{"formula": "CoAl (110) on Ti-terminated Mn5Si3-type Ti5Si3 (0001)", "xc": "r2SCAN+rVV10", "work of separation W_sep [J/m2]": 3.00, "work of adhesion (capped at twice the metal surface energy) [J/m2]": 3.00, "Young–Dupré contact angle [°]": 83, "interfacial separation [angstrom]": 1.75}
{"formula": "Zn4P6ON12", "sg": "I-43m", "case": "N_Zn, chemical potential limit: equilibrium with host decomposition phases", "xc": "r2SCAN with HSE06 band edges", "midgap formation energy [eV]": 6.94}